compound  symmetry  system  method  remark  surface energy [J/m2]
Er2CuGa(111) slab  P4/mmm  -  r²SCAN  -  1.34
Cs3Au3Bi2(110) slab  Cmcm  -  r²SCAN  perhaps lowered by a distortion  0.15
TaVW(001) slab  Imma  half a plane of V termination above Ta  r²SCAN  -  3.27
Nb3MoO8(010) slab  Cm  Nb3MoO8 termination above Nb3MoO8  r²SCAN  -  0.77
CsCuO(101) slab  I4/mmm  -  r²SCAN  -  0.29
SrCa3Cd2O6(10-1) slab  C2/m  -  r²SCAN  -  0.73
Fr2SrF4(110) slab  Pbam  -  r2SCAN+rVV10  -  0.30
CoPd5SiB(011) slab  Pmc21  -  r²SCAN  -  1.52
Dy2Ta3Ge4(101) slab  Pnma  -  r²SCAN  -  1.68
V5GaC2(013) slab  Immm  -  r²SCAN  -  2.63
TaV3C2(110) slab  Imma  -  r2SCAN+rVV10  -  3.02
Cu6MgO8(331) slab  Fm-3m  -  r²SCAN  -  0.96
D03 Ta3W  Fm-3m  (331) surface  r2SCAN+rVV10  -  3.35
Rh2Pt3(110) slab  I4/mmm  5.8 Å film  HSE  doubtful: it includes the strain energy of another functional's geometry  2.20
Ti3ZnN  Cmcm  (010) surface  r²SCAN  -  1.94
ilmenite-type NiMnO3(0001) slab  R-3  Ni termination above 3 O  r2SCAN+U  -  1.05